DFT results

IrSrTeO₆ (P312, no. 149); r2SCAN; nearest neighbours (Te–O) 1.95 Å; nearest neighbours (Ir–O) 2.00 Å; nearest neighbours (Sr–O) 2.53 Å
PuTlSe₂ (P6₃/mmc, no. 194); r2SCAN+rVV10; nearest neighbours (Pu–Se) 2.92 Å; nearest neighbours (Tl–Se) 3.32 Å
MnNb₂B₂ (Immm, no. 71); r2SCAN; nearest neighbours (B–B) 1.83 Å; nearest neighbours (Mn–B) 2.21 Å; nearest neighbours (Nb–B) 2.42 Å
MgCoSiO4 (Pnma); r2SCAN+U; nearest neighbours (Si–O) 1.63 Å; nearest neighbours (Mg–O) 2.04 Å; nearest neighbours (Co–O) 2.10 Å
C₃₂H₁₈F₄ (P-1, no. 2); r2SCAN+rVV10; nearest neighbours (C–H) 1.08 Å; nearest neighbours (C–F) 1.37 Å; nearest neighbours (C–C) 1.38 Å
In8Ga2Bi (C2/m); r2SCAN; nearest neighbours (In–Ga) 2.88 Å; nearest neighbours (In–Bi) 3.30 Å
MgCaBaBr₆ (P-31c, no. 163); r2SCAN+rVV10; nearest neighbours (Mg–Br) 2.68 Å; nearest neighbours (Ca–Br) 2.87 Å; nearest neighbours (Ba–Br) 3.21 Å
NpCl4 (C2/m); r2SCAN+rVV10; nearest neighbours (Np–Cl) 2.48 Å
PuLa₃O₈ (Cmcm, no. 63); r2SCAN; nearest neighbours (Pu–O) 1.96 Å; nearest neighbours (La–O) 2.35 Å
Pd₂Ni₂Ti₂HfAs₄ (Pm, no. 6); r2SCAN; nearest neighbours (Ni–As) 2.34 Å; nearest neighbours (Pd–As) 2.44 Å; nearest neighbours (Ti–As) 2.54 Å; nearest neighbours (Hf–As) 2.66 Å
AgAcTeSe (R-3m, no. 166); r2SCAN+rVV10; nearest neighbours (Ag–Te) 2.91 Å; nearest neighbours (Ac–Se) 3.00 Å
Sc4Rh2PtAu (R-3m); r2SCAN; nearest neighbours (Sc–Rh) 2.78 Å; nearest neighbours (Sc–Pt) 2.79 Å; nearest neighbours (Sc–Au) 2.85 Å
Ir₉RhMn₂ (P4/mmm, no. 123); r2SCAN; nearest neighbours (Ir–Ir) 2.70 Å; nearest neighbours (Mn–Ir) 2.70 Å; nearest neighbours (Rh–Ir) 2.70 Å
Ga₅CuPtLa (Imm2, no. 44); r2SCAN; nearest neighbours (Cu–Ga) 2.33 Å; nearest neighbours (Pt–Ga) 2.44 Å; nearest neighbours (La–Cu) 3.22 Å
Sr2ZnMoO6 (P21/c); r2SCAN; nearest neighbours (Mo–O) 1.92 Å; nearest neighbours (Zn–O) 2.08 Å; nearest neighbours (Sr–O) 2.53 Å
InHg₇S₆Cl₅ (P-1, no. 2); r2SCAN+rVV10; nearest neighbours (Hg–S) 2.36 Å; nearest neighbours (In–Cl) 2.51 Å; nearest neighbours (Hg–Cl) 2.81 Å
Zr₂ScP₃ (Pnma, no. 62); r2SCAN; nearest neighbours (Sc–P) 2.63 Å; nearest neighbours (Zr–P) 2.64 Å
GaRuMnMg (F-43m, no. 216); r2SCAN; nearest neighbours (Mg–Mn) 2.66 Å; nearest neighbours (Mg–Ru) 2.66 Å; nearest neighbours (Mn–Ga) 2.66 Å
Au₃Ir₂Ti₃ (P-62m, no. 189); r2SCAN; nearest neighbours (Ti–Ir) 2.61 Å; nearest neighbours (Ir–Au) 2.83 Å
BaRb₂Cs₃Br₆ (C2/m, no. 12); r2SCAN+rVV10; nearest neighbours (Ba–Br) 3.26 Å; nearest neighbours (Rb–Br) 3.40 Å; nearest neighbours (Cs–Br) 3.56 Å
NiBiB₃O₇ (Aem2, no. 39); r2SCAN+U; nearest neighbours (B–O) 1.42 Å; nearest neighbours (Ni–O) 1.99 Å; nearest neighbours (Bi–O) 2.22 Å
C₂H₄F₂O₆Pb₂S₂ (C2/c, no. 15); r2SCAN+rVV10; nearest neighbours (H–C) 1.09 Å; nearest neighbours (O–S) 1.47 Å; nearest neighbours (Pb–O) 2.47 Å; nearest neighbours (Pb–F) 2.48 Å
MnCaSrSe₃ (Pnma, no. 62); r2SCAN+rVV10; nearest neighbours (Mn–Se) 2.47 Å; nearest neighbours (Sr–Se) 3.07 Å; nearest neighbours (Ca–Se) 3.08 Å
Mg4Pd3In (P4/mmm); r2SCAN; nearest neighbours (Mg–Pd) 2.72 Å; nearest neighbours (Mg–In) 2.92 Å